Computed values

compound & space group & case & functional & theoretical largest eigenvalue gap in the neighborhood of the Fermi level [eV] & theoretical energy of the lowest unoccupied state relative to the highest occupied state [eV] \\
\hline
Ga8Se3S5 & P3m1 & neutral S-on-Se antisite (site 3 of 3), 48-atom cell & HSE06+D3 & 2.256 & 2.256 \\